Simulation summary

Within LAK, beta-gallium nitride is found to have a cell volume V of 94.30 Å³ and a number of formula units Z of 4.

Ge5Si3C2 in R3m, rhombohedral was studied in PBEsol, where its cell volume V (hexagonal axes) equals 517.6 Å³ and its number of formula units Z equals 3.

CaNiO3 in R-3, rhombohedral was studied in r²SCAN+U+rVV10, where its cell volume V (hexagonal axes) equals 332.1 Å³ and its number of formula units Z equals 6.

Bi2Te3S in P1, triclinic was studied in PBEsol, where its unit cell volume equals 195.3 Å³ and its number of formula units Z equals 1.

ordered NbS0.5Se1.5 in P-6m2, hexagonal was studied in GFN1-xTB (tight binding), where its unit-cell volume equals 206.0 Å³ and its number of atoms in the cell equals 12.

rock salt lanthanum phosphide was studied in PBEsol, where its unit cell volume (Z = 4) equals 213.5 Å³ and its volume per atom equals 26.69 Å³.

LaBeH5 in Imm2, orthorhombic was studied in r2SCAN, where its unit cell volume equals 120.8 Å³, its number of formula units Z equals 2 and its volume per atom equals 8.630 Å³.

copper germanide (Cu3Ge) in Imm2, orthorhombic was studied in r2SCAN, where its conventional cell volume equals 99.92 Å³, its number of formula units Z equals 2 and its volume per atom equals 12.49 Å³.